DFT results

Sc3O (space group R-3c); SevenNet-l3i5 (machine-learned potential); unit cell volume (hexagonal axes): 422.0 Å³; number of atoms in the cell: 24
hexagonal BaCuAs (space group #194); r2SCAN+rVV10; unit-cell volume: 148.2 Å³; number of formula units Z: 2
monoclinic CuTe2S (space group #8); GGA-PBEsol; conventional cell volume (8 atoms): 181.5 Å³
AgTaWMo (space group Cmm2); GGA-PBEsol; unit-cell volume (8 atoms): 129.9 Å³